Calculated properties

| compound | symmetry | case | method | remark | result |
|---|---|---|---|---|---|
| Mn$_4$CrTe$_8$ | C2/m | - | r2SCAN+rVV10 | - | sizes of spin moments (with spin-orbit coupling, Mn) 3.98 μB; sizes of spin moments (with spin-orbit coupling, Cr) 3.35 μB; sizes of spin moments (with spin-orbit coupling, Te) 0.17 μB; net spin moment (with spin-orbit coupling) 18.30 μB per formula unit |
| Sc2PtGe | P21/m | - | r2SCAN | metallic, and in good metals electrons carry most of the heat | bulk over shear modulus 2.00; longitudinal sound speed 4.90 km/s; transverse sound speed 2.68 km/s; mean sound speed 2.99 km/s; Debye temperature 333 K; minimum lattice thermal conductivity 0.80 W/(m K) |
| quartz-type GeO$_2$ | - | complex formed by P on the Ge site and Si on the Ge site (PGe–SiGe) | HSE06 | P_Ge–Si_Ge(-1) has rearranged away from the named sites; the host may rearrange around P_Ge–Si_Ge(-1); shallow levels aren't counted | lowest stable charge -1 e |
| RbNa$_5$Be$_8$O$_{11}$ | P$\bar{1}$ | T = 300 K | r2SCAN | - | lattice thermal conductivity within one 100 nm grain (a) 1.9 W/(m K); lattice thermal conductivity within one 100 nm grain (b) 1.8 W/(m K); lattice thermal conductivity within one 100 nm grain (c) 0.87 W/(m K) |
| SrLa2Rh9 | R-3m | - | r2SCAN | - | interband ε2 (0.5 eV) 87; interband ε2 (0.75 eV) 59; interband ε2 (1 eV) 48; interband ε2 (1.25 eV) 43; interband ε2 (1.5 eV) 43; interband ε2 (2 eV) 27 |
| MoB$_3$ | R$\bar{3}$m | - | r2SCAN | - | states at the Fermi level per eV per atom of its element (Mo 4d) 0.21; states at the Fermi level per eV per atom of its element (B 2p) 0.064 |
| BaCuTiS$_3$ | Cmcm | - | r2SCAN shifted to the HSE06 gap | - | refractive index at long wavelengths 2.60; electronic permittivity 6.75; refractive index at 589 nm 2.96; birefringence at long wavelengths 0.323; birefringence at 589 nm 0.768; onset of direct absorption at 1 per μm 2.12 eV |
| Cs$_2$Ni$_2$PtSe$_4$ | Fmmm | - | r2SCAN+rVV10 | - | electron mass (along a) 1.4 m_e; electron mass (along b) 1.7 m_e; electron mass (along c) 2.4 m_e |